Simulation summary

According to r²SCAN, Ce1 Er3 S6 [P21/m] has a DOS effective mass md* of the conduction band of 0.53 m_0, a conduction band effective density of states Nc at 300 K of 9.8e+18 cm^-3, a gap to the next-higher conduction band in the same spin channel of 0.33 eV, an energy distance to the bottom of the conduction band of opposite spin of 0.13 eV, a hole DOS effective mass of 20 m_0 and a valence band effective density of states Nv at 300 K of 2.2e+21 cm^-3. At the r2SCAN+rVV10 level, NaPb2BiBr8 [P2/m] shows a DOS effective mass md* of the conduction band of 3.7 m_0, a conduction band effective density of states Nc at 300 K of 1.8e+20 cm^-3, an E_CB2 − E_CB1 of 0.00 eV, an effective mass of holes of 0.99 m_0, a hole DOS effective mass of 1.1 m_0 and a valence band effective density of states Nv at 300 K of 2.8e+19 cm^-3. At the r²SCAN level, Lu1 O6 Y3 [C2] shows a DOS effective mass md* of the conduction band of 0.53 m_0, a conduction band effective density of states Nc at 300 K of 9.6e+18 cm^-3, an E_CB2 − E_CB1 of 0.51 eV, an effective mass of holes of 5.4 m_0, a hole DOS effective mass of 9.8 m_0 and a valence band effective density of states Nv at 300 K of 7.7e+20 cm^-3. According to r2SCAN+rVV10, C11H4F3NS [P-1] has a DOS effective mass md* of the conduction band of 11 m_0, a conduction band effective density of states Nc at 300 K of 9.2e+20 cm^-3, an E_CB2 − E_CB1 of 0.01 eV, an effective mass of holes of 4.9 m_0, a hole DOS effective mass of 4.6 m_0 and a valence band effective density of states Nv at 300 K of 2.5e+20 cm^-3.